First-principles data

## Ba$_4$CuAu$_2$ in No. 12
r2SCAN results
mean distance from Au to its 6 nearest neighbours: 3.185 Å
mean distance from Cu to its 6 nearest neighbours: 3.130 Å